DFT results

- Rb3PdF5 [P4/mbm]: r2SCAN shifted to the HSE06 gap photon energy hν at the 1 per micron onset of direct absorption 4.79 eV, theoretical absorption onset energy minus bandgap 0.08 eV, photon energy hν at the 10 per micron onset of direct absorption 7.36 eV, direct absorption coefficient at 589 nm 0.00 per μm, theoretical maximum power conversion efficiency of a 0.5 μm thick solar cell from direct absorption 0.0 %
- Sr2I3Br [C2/m]: r2SCAN+rVV10 shifted to the HSE06 gap photon energy hν at the 1 per micron onset of direct absorption 4.97 eV, theoretical absorption onset energy minus bandgap 0.13 eV, photon energy hν at the 10 per micron onset of direct absorption 5.44 eV, direct absorption coefficient at 589 nm 0.00 per μm, theoretical maximum power conversion efficiency of a 0.5 μm thick solar cell from direct absorption 0.0 %
- Rb2NaI3 [Immm]: r2SCAN+rVV10 shifted to the HSE06 gap photon energy hν at the 1 per micron onset of direct absorption 4.71 eV, theoretical absorption onset energy minus bandgap 0.08 eV, photon energy hν at the 10 per micron onset of direct absorption 5.59 eV, direct absorption coefficient at 589 nm 0.00 per μm, theoretical maximum power conversion efficiency of a 0.5 μm thick solar cell from direct absorption 0.0 %
- Pr2Nb2O7Cl2 [C2/m]: r2SCAN shifted to the HSE06 gap (remark: 4f levels left out) photon energy hν at the 1 per micron onset of direct absorption 4.14 eV, theoretical absorption onset energy minus bandgap 0.14 eV, photon energy hν at the 10 per micron onset of direct absorption 4.85 eV, direct absorption coefficient at 589 nm 0.00 per μm, theoretical maximum power conversion efficiency of a 0.5 μm thick solar cell from direct absorption 0.0 %
- Li5TaO5 [C2/m]: r2SCAN shifted to the HSE06 gap photon energy hν at the 1 per micron onset of direct absorption 5.65 eV, theoretical absorption onset energy minus bandgap 0.24 eV, photon energy hν at the 10 per micron onset of direct absorption 6.11 eV, direct absorption coefficient at 589 nm 0.00 per μm, theoretical maximum power conversion efficiency of a 0.5 μm thick solar cell from direct absorption 0.0 %
- CsRbGeO2S [C2/m]: r2SCAN shifted to the HSE06 gap photon energy hν at the 1 per micron onset of direct absorption 4.46 eV, theoretical absorption onset energy minus bandgap 0.36 eV, photon energy hν at the 10 per micron onset of direct absorption 5.49 eV, direct absorption coefficient at 589 nm 0.00 per μm, theoretical maximum power conversion efficiency of a 0.5 μm thick solar cell from direct absorption 0.0 %
- Na3La5Cl18 [P-6]: r2SCAN+rVV10 shifted to the HSE06 gap photon energy hν at the 1 per micron onset of direct absorption 5.83 eV, theoretical absorption onset energy minus bandgap 0.09 eV, photon energy hν at the 10 per micron onset of direct absorption 5.98 eV, direct absorption coefficient at 589 nm 0.00 per μm, theoretical maximum power conversion efficiency of a 0.5 μm thick solar cell from direct absorption 0.0 %
- C14H18BrF2NO3 [P21]: r2SCAN+rVV10 shifted to the HSE06 gap photon energy hν at the 1 per micron onset of direct absorption 5.41 eV, theoretical absorption onset energy minus bandgap 0.11 eV, photon energy hν at the 10 per micron onset of direct absorption 5.50 eV, direct absorption coefficient at 589 nm 0.00 per μm, theoretical maximum power conversion efficiency of a 0.5 μm thick solar cell from direct absorption 0.0 %
- Rb4Sm3BiSe8 [R-3m]: r2SCAN+rVV10 shifted to the HSE06 gap (remark: 4f levels left out) photon energy hν at the 1 per micron onset of direct absorption 3.05 eV, theoretical absorption onset energy minus bandgap 0.15 eV, photon energy hν at the 10 per micron onset of direct absorption 3.43 eV, direct absorption coefficient at 589 nm 0.00 per μm, theoretical maximum power conversion efficiency of a 0.5 μm thick solar cell from direct absorption 3.9 %
- SiH4Te [Amm2]: r2SCAN+rVV10 shifted to the HSE06 gap photon energy hν at the 1 per micron onset of direct absorption 3.75 eV, theoretical absorption onset energy minus bandgap 0.49 eV, photon energy hν at the 10 per micron onset of direct absorption 4.64 eV, direct absorption coefficient at 589 nm 0.00 per μm, theoretical maximum power conversion efficiency of a 0.5 μm thick solar cell from direct absorption 0.8 %
- Ba2IClF2 [P4mm]: r2SCAN+rVV10 shifted to the HSE06 gap photon energy hν at the 1 per micron onset of direct absorption 5.69 eV, theoretical absorption onset energy minus bandgap 0.08 eV, photon energy hν at the 10 per micron onset of direct absorption 6.57 eV, direct absorption coefficient at 589 nm 0.00 per μm, theoretical maximum power conversion efficiency of a 0.5 μm thick solar cell from direct absorption 0.0 %
- C6H10CuN2O6S [P-1]: r2SCAN+rVV10 shifted to the HSE06 gap photon energy hν at the 1 per micron onset of direct absorption 4.05 eV, theoretical absorption onset energy minus bandgap 0.46 eV, photon energy hν at the 10 per micron onset of direct absorption 4.11 eV, direct absorption coefficient at 589 nm 0.00 per μm, theoretical maximum power conversion efficiency of a 0.5 μm thick solar cell from direct absorption 0.1 %
- RbKH2 [R-3m]: r2SCAN shifted to the HSE06 gap photon energy hν at the 1 per micron onset of direct absorption 4.14 eV, theoretical absorption onset energy minus bandgap 0.00 eV, photon energy hν at the 10 per micron onset of direct absorption 4.29 eV, direct absorption coefficient at 589 nm 0.00 per μm, theoretical maximum power conversion efficiency of a 0.5 μm thick solar cell from direct absorption 0.0 %
- BaPdO3 [P63cm]: r2SCAN shifted to the HSE06 gap photon energy hν at the 1 per micron onset of direct absorption 3.67 eV, theoretical absorption onset energy minus bandgap 0.36 eV, photon energy hν at the 10 per micron onset of direct absorption 4.03 eV, direct absorption coefficient at 589 nm 0.00 per μm, theoretical maximum power conversion efficiency of a 0.5 μm thick solar cell from direct absorption 0.6 %
- C19H17Cl2PPd [P-1]: r2SCAN+rVV10 shifted to the HSE06 gap photon energy hν at the 1 per micron onset of direct absorption 3.61 eV, theoretical absorption onset energy minus bandgap 0.15 eV, photon energy hν at the 10 per micron onset of direct absorption 3.77 eV, direct absorption coefficient at 589 nm 0.00 per μm, theoretical maximum power conversion efficiency of a 0.5 μm thick solar cell from direct absorption 0.8 %
- AcIClF [R3m]: r2SCAN shifted to the HSE06 gap + SOC photon energy hν at the 1 per micron onset of direct absorption 4.42 eV, theoretical absorption onset energy minus bandgap 0.08 eV, photon energy hν at the 10 per micron onset of direct absorption 5.46 eV, direct absorption coefficient at 589 nm 0.00 per μm, theoretical maximum power conversion efficiency of a 0.5 μm thick solar cell from direct absorption 0.0 %